Calculated properties

r2SCAN+U+rVV10 shifted to the HSE06 gap run on HgMnI3 (space group No. 2) finished: energy at which direct absorption first reaches 1 per micrometre = 2.77 eV, computed E_onset − E_g = 0.08 eV, energy at which direct absorption first reaches 10 per micrometre = 2.80 eV, coefficient of direct absorption for 589 nm light = 0.00 per μm, maximum theoretical PV efficiency for a 0.5-micrometer-thick absorber (direct absorption only) = 7.4 %
r2SCAN shifted to the HSE06 gap with spin–orbit coupling run on C10H10Cl4I2N2O2U (space group No. 12) finished: energy at which direct absorption first reaches 1 per micrometre = 3.50 eV, computed E_onset − E_g = 0.14 eV, energy at which direct absorption first reaches 10 per micrometre = 4.36 eV, coefficient of direct absorption for 589 nm light = 0.00 per μm, maximum theoretical PV efficiency for a 0.5-micrometer-thick absorber (direct absorption only) = 1.0 %
r2SCAN+U shifted to the HSE06 gap run on PbZnCo2F8 (space group No. 10) finished: energy at which direct absorption first reaches 1 per micrometre = 5.69 eV, computed E_onset − E_g = 0.71 eV, energy at which direct absorption first reaches 10 per micrometre = 6.20 eV, coefficient of direct absorption for 589 nm light = 0.00 per μm, maximum theoretical PV efficiency for a 0.5-micrometer-thick absorber (direct absorption only) = 0.0 %
r2SCAN+rVV10 shifted to the HSE06 gap run on C12H26N8O10Pt (space group No. 2) finished: energy at which direct absorption first reaches 1 per micrometre = 4.31 eV, computed E_onset − E_g = 0.11 eV, energy at which direct absorption first reaches 10 per micrometre = 4.35 eV, coefficient of direct absorption for 589 nm light = 0.00 per μm, maximum theoretical PV efficiency for a 0.5-micrometer-thick absorber (direct absorption only) = 0.0 %
r2SCAN+rVV10 shifted to the HSE06 gap run on C12H8O3S (space group No. 2) finished: energy at which direct absorption first reaches 1 per micrometre = 4.08 eV, computed E_onset − E_g = 0.01 eV, energy at which direct absorption first reaches 10 per micrometre = 4.16 eV, coefficient of direct absorption for 589 nm light = 0.00 per μm, maximum theoretical PV efficiency for a 0.5-micrometer-thick absorber (direct absorption only) = 0.0 %
r2SCAN shifted to the HSE06 gap run on SrAg2F8 (space group I422) finished: energy at which direct absorption first reaches 1 per micrometre = 3.91 eV, computed E_onset − E_g = 0.31 eV, energy at which direct absorption first reaches 10 per micrometre = 4.31 eV, coefficient of direct absorption for 589 nm light = 0.00 per μm, maximum theoretical PV efficiency for a 0.5-micrometer-thick absorber (direct absorption only) = 0.1 %
r2SCAN shifted to the HSE06 gap run on Sn2O(CO3) (space group P212121) finished: energy at which direct absorption first reaches 1 per micrometre = 4.33 eV, computed E_onset − E_g = 0.21 eV, energy at which direct absorption first reaches 10 per micrometre = 4.36 eV, coefficient of direct absorption for 589 nm light = 0.00 per μm, maximum theoretical PV efficiency for a 0.5-micrometer-thick absorber (direct absorption only) = 0.0 %
r2SCAN+rVV10 shifted to the HSE06 gap run on C12H12CdCl2N4 (space group No. 2) finished: energy at which direct absorption first reaches 1 per micrometre = 4.60 eV, computed E_onset − E_g = 0.10 eV, energy at which direct absorption first reaches 10 per micrometre = 4.72 eV, coefficient of direct absorption for 589 nm light = 0.00 per μm, maximum theoretical PV efficiency for a 0.5-micrometer-thick absorber (direct absorption only) = 0.0 %
r2SCAN shifted to the HSE06 gap run on PbGd2F8 (space group C2/m) finished: energy at which direct absorption first reaches 1 per micrometre = 7.38 eV, computed E_onset − E_g = 0.11 eV, energy at which direct absorption first reaches 10 per micrometre = 7.41 eV, coefficient of direct absorption for 589 nm light = 0.00 per μm, maximum theoretical PV efficiency for a 0.5-micrometer-thick absorber (direct absorption only) = 0.0 %
r2SCAN+rVV10 shifted to the HSE06 gap run on C4H6Cl2N2OV (space group No. 2) finished: energy at which direct absorption first reaches 1 per micrometre = 4.13 eV, computed E_onset − E_g = 0.03 eV, energy at which direct absorption first reaches 10 per micrometre = 5.80 eV, coefficient of direct absorption for 589 nm light = 0.00 per μm, maximum theoretical PV efficiency for a 0.5-micrometer-thick absorber (direct absorption only) = 0.0 %
r2SCAN+rVV10 shifted to the HSE06 gap run on (CS2)(S12) (space group No. 166) finished: energy at which direct absorption first reaches 1 per micrometre = 3.50 eV, computed E_onset − E_g = 0.16 eV, energy at which direct absorption first reaches 10 per micrometre = 3.55 eV, coefficient of direct absorption for 589 nm light = 0.00 per μm, maximum theoretical PV efficiency for a 0.5-micrometer-thick absorber (direct absorption only) = 1.2 %
r2SCAN+rVV10 shifted to the HSE06 gap run on C14H17NO3S (space group No. 4) finished: energy at which direct absorption first reaches 1 per micrometre = 5.24 eV, computed E_onset − E_g = 0.02 eV, energy at which direct absorption first reaches 10 per micrometre = 5.35 eV, coefficient of direct absorption for 589 nm light = 0.00 per μm, maximum theoretical PV efficiency for a 0.5-micrometer-thick absorber (direct absorption only) = 0.0 %